{"formula": "Co3Pt", "sg": "I4/mmm", "xc": "r²SCAN", "ratio of absorption cross-section to particle volume for a small sphere suspended in water at wavelengths of 400 to 700 nm [μm²/μm³]": 13, "ratio of absorption cross-section to particle volume for a small sphere suspended in water at wavelengths of 700 to 1350 nm [μm²/μm³]": 3.6}
{"formula": "PtBiTe", "sg": "Pmn2_1, orthorhombic", "case": "under uniaxial strain of +0.8% in the [001] direction", "xc": "r²SCAN", "lowest optical-branch frequency at the BZ center (negative for an imaginary mode) [cm⁻¹]": 54.56}
{"formula": "Hf2WRu5B2", "sg": "P4/mbm, tetragonal", "xc": "r²SCAN", "atomic volume [Å³ per atom]": 13.5}
{"formula": "ZrAuIn", "sg": "F-43m, cubic", "xc": "r²SCAN", "a [Å]": 6.470, "ρ_calc [g/cm^3]": 9.883, "average distance from each atom to its closest neighbor [Å]": 2.802, "smallest separation between any gold atom and another atom [Å]": 2.802}
{"formula": "CaZnGe", "sg": "P6_3/mmc, hexagonal", "xc": "r²SCAN", "atomic volume [Å³ per atom]": 21.9}
{"formula": "MnZn3Te4", "sg": "P-42m, tetragonal", "case": "(110) biaxial strain, ε = -1.6%", "xc": "HSE", "theoretical band-gap energy [eV]": 2.24}
{"formula": "Rb3NpSb3Se8", "sg": "R-3m", "xc": "r2SCAN+rVV10", "energy above the hull (EAH) [meV atom⁻¹]": 31, "cohesive energy of the solid [eV atom⁻¹]": 3.45, "ρ_calc [g/cm^3]": 5.11, "formation enthalpy with spin-orbit coupling [eV atom⁻¹]": -0.945}
{"formula": "AuGaO2", "sg": "R-3m", "case": "at 600 K", "xc": "r²SCAN", "frequency below which phonons contribute 50% of κL [cm⁻¹]": 79, "frequency below which phonons contribute 90% of κL [cm⁻¹]": 249}
{"formula": "CsLiFe2Br8", "sg": "C2/m, monoclinic", "xc": "r2SCAN+U+rVV10", "CBM effective mass [m_e]": 37.00}
{"formula": "CaSc2VO6", "sg": "P1, triclinic", "xc": "r2SCAN+U", "dE_g/dP [meV/GPa]": -7.6, "theoretical dE_g/d ln V [eV]": 1.26, "theoretical direct-gap volume deformation potential aV [eV]": 1.27, "logarithmic volume derivative of the magnetic moment": 0.37, "hydrostatic bulk modulus [GPa]": 166}
{"formula": "Rb3SbF6", "sg": "R3", "xc": "HSE", "atomic volume [Å³ per atom]": 21.5}
{"formula": "CaPaCl6", "sg": "C2/m, monoclinic", "xc": "r2SCAN+rVV10", "local magnetic moment on Pa [Bohr magnetons]": 0.92}
{"formula": "iodine trichloride", "sg": "P-1, triclinic", "case": "under 4 GPa pressure", "xc": "rVV10", "theoretical Eg (direct) [eV]": 1.132}
{"formula": "NaInO2", "sg": "R-3m", "xc": "r²SCAN", "C11 [GPa]": 239, "C12 [GPa]": 80.0, "C13 [GPa]": 46.6, "C33 [GPa]": 154, "C44 [GPa]": 48.2, "C14 [GPa]": -2.9}
{"formula": "Na4Ga3Ti3O12Cl", "sg": "P-43n, cubic", "xc": "r²SCAN", "ρ_calc [g/cm^3]": 2.79, "decomposition energy ΔEd (compound minus competing phases) [meV atom⁻¹]": 40, "cohesive energy of the solid [eV atom⁻¹]": 5.24}
{"formula": "Sn4SSeTe2", "sg": "Cmmm, orthorhombic", "case": "under 2 GPa pressure", "xc": "r²SCAN", "d_max from Sn to its first coordination shell [Å]": 3.125, "ΔV/V [%]": -3.764}
{"formula": "SiTeSe glass (atomic ratio Si:Te:Se = 9:62:29)", "xc": "r2SCAN+rVV10", "remark": "a learned potential made the glass; its conductivities tend to be high", "k_min(300 K) in the Cahill-Pohl model [W m⁻¹ K⁻¹]": 0.24, "high-temperature k_min from the Cahill model [W m⁻¹ K⁻¹]": 0.24, "longitudinal elastic wave speed [km/s]": 2.18, "transverse sound speed cT [km/s]": 1.17}
{"formula": "BaSrMgAs2", "sg": "Cmc2_1, orthorhombic", "case": "temp. 300 K", "xc": "r2SCAN+rVV10", "a-axis κph within one 100 nm crystallite [W m⁻¹ K⁻¹]": 2.3, "lattice thermal conductivity κL of an individual 100 nm crystallite along the b axis [W m⁻¹ K⁻¹]": 1.1, "lattice thermal conductivity along the c axis within a single 100 nm grain [W m⁻¹ K⁻¹]": 1.8}
{"formula": "LaNiPdSb2", "sg": "P4/nmm, tetragonal", "xc": "r²SCAN", "interband contribution to ε2 at 0.5 eV": 62, "interband contribution to ε2 at 0.75 eV": 48, "interband contribution to ε2 at 1 eV": 29, "interband contribution to ε2 at 1.25 eV": 15, "interband contribution to ε2 at 1.5 eV": 16, "interband contribution to ε2 at 2 eV": 16}
{"formula": "K2SnTe3", "sg": "Cmce, orthorhombic", "xc": "r2SCAN+rVV10", "energy above the hull (EAH) [meV atom⁻¹]": 0.0, "cohesive energy of the solid [eV atom⁻¹]": 2.98, "ρ_calc [g/cm^3]": 4.49, "formation enthalpy with spin-orbit coupling [eV atom⁻¹]": -0.835}
{"formula": "Ca8IrAu2", "sg": "Cm", "case": "193Ir Mössbauer spectrum", "xc": "r²SCAN", "iridium isomer shift referenced to metallic iridium [mm/s]": 2.30}
{"formula": "Nb2NiS6", "sg": "C2/m", "xc": "r2SCAN+rVV10", "NN Ni–S separation [Å]": 2.18, "NN Nb–S separation [Å]": 2.47}
{"formula": "La4Mg", "sg": "I4/mmm, tetragonal", "xc": "r²SCAN", "logarithmic volume derivative of the magnetic moment": 1.38, "hydrostatic bulk modulus [GPa]": 26.9}
{"formula": "Ba2Pd4GaGe3", "sg": "P-4m2, tetragonal", "xc": "r²SCAN", "interband contribution to ε2 at 3 eV": 5.4, "interband contribution to ε2 at 5 eV": 6.7}
{"formula": "NiAg3In2", "sg": "Pm, monoclinic", "case": "constrained to the AuAg3In2 lattice", "xc": "PBEsol+DMFT", "maximum PM-phase persistent d-shell moment [Bohr magnetons]": 0.101, "largest instantaneous d-shell magnetic moment [Bohr magnetons]": 0.942, "quasiparticle mass enhancement": 1.241}
{"formula": "CaAlSiH", "sg": "P3m1, trigonal", "case": "n-type conduction", "xc": "HSE06 with spin–orbit coupling", "Seebeck coefficient (1e+18 cm⁻³ doping, 900 K) [μV K⁻¹]": -575, "Seebeck coefficient (1e+19 cm⁻³ doping, 900 K) [μV K⁻¹]": -460, "Seebeck coefficient (1e+20 cm⁻³ doping, 900 K) [μV K⁻¹]": -265, "Seebeck coefficient (1e+21 cm⁻³ doping, 900 K) [μV K⁻¹]": -93}
{"formula": "Na3Ca3AlP4", "sg": "P6_3mc, hexagonal", "case": "(11-20) face, terminated by Na (out of NaCaP), with CaP (out of NaCaP) and NaCaAlP2 beneath, from the bulk band edges", "xc": "r²SCAN", "surface electron affinity χ [eV]": 1.09}
{"formula": "NaAg2Cd4", "sg": "I4/mmm", "xc": "r²SCAN", "interband contribution to ε2 at 0.5 eV": 131, "interband contribution to ε2 at 0.75 eV": 57, "interband contribution to ε2 at 1 eV": 46, "interband contribution to ε2 at 1.25 eV": 29, "interband contribution to ε2 at 1.5 eV": 16, "interband contribution to ε2 at 2 eV": 11}
{"formula": "K2TlHgBr5", "sg": "Cmc2_1, orthorhombic", "xc": "r2SCAN+rVV10", "atomic volume [Å³ per atom]": 34.5}
{"formula": "zinc selenide", "sg": "R3m, rhombohedral", "xc": "r²SCAN", "C11 [GPa]": 109, "C12 [GPa]": 48.1, "C13 [GPa]": 37.1, "C33 [GPa]": 124, "C44 [GPa]": 25.4, "C14 [GPa]": -5.2}
{"formula": "BaHgGa2Al", "sg": "I-4m2, tetragonal", "case": "constrained to the BaZnGa2Al lattice", "xc": "PET-MAD-S 1.6 (machine-learned potential)", "lowest optical-branch frequency at the BZ center (negative for an imaginary mode) [cm⁻¹]": 51.13}
{"formula": "HfMnIr2", "sg": "Fm-3m, cubic", "xc": "GGA-PBEsol", "electronic DOS in a window of about ±0.2 eV centered on the Fermi energy [states/eV per atom]": 0.264, "average band velocity magnitude at EF [10⁵ m/s]": 4.088, "degree of spin polarisation around EF [%]": -32.26, "Voigt–Reuss–Hill shear modulus [GPa]": 75.02, "E_VRH [GPa]": 202.6, "elastic stiffness c11 [GPa]": 270.8}